Cu2GaAlTe4 (space group I-4)
functional: r2SCAN+rVV10
bulk over shear modulus: 2.11
longitudinal sound speed: 4.10 km/s
transverse sound speed: 2.21 km/s
mean sound speed: 2.47 km/s
Debye temperature: 245 K
minimum lattice thermal conductivity: 0.53 W/(m K)